First-principles data

Rh$_2$SbTe (P$\bar{6}$m2) by r2SCAN+rVV10 => total magnetic moment per formula unit 0.00 μB